DFT results

compound	symmetry	functional	result
Heusler GaVCo2	-	GGA-PBE	unit cell volume 191.4 Å³; number of atoms in the cell 16; volume per atom 11.96 Å³
Ga4In3P6As	Cm	PET-MAD-S 1.6 (machine-learned potential)	unit cell volume (Z = 2) 640.3 Å³